rev-vdW-DF2 predicts that a 2D sheet of hexagonal MoTe2 (1L nanosheet) has a cleaving energy of 0.37 J/m^2.